formula  symmetry  method  result
InRu4Zr5  P4/mmm  DFT (PBEsol)  unit cell volume 178.2 Å³; number of atoms in the cell 10
Ca6La3SrBa2  I4mm  CHGNet 0.3.0 (machine-learned potential)  unit cell volume 1084 Å³; number of formula units Z 2; volume per atom 45.16 Å³
ZnMg14CuO16  P4/mmm  r2SCAN meta-GGA  unit cell volume 298.6 Å³; number of formula units Z 1
Au2Nb3  I4/mmm  r2SCAN meta-GGA  unit cell volume (10 atoms) 176.7 Å³